Simulation summary

Q: What does DFT (r2SCAN) give for CuLi$_{6}$Cl$_{8}$ (I4/mmm)?
A: The m$_{n}$* parallel to the (001) plane is 4.5 m₀ and the effective electron mass in the c direction is 12 m₀.

Task: estimate the r²SCAN+rVV10 result for C14H12N2O5S (P21).
Answer: electron effective mass along b 1.6 m₀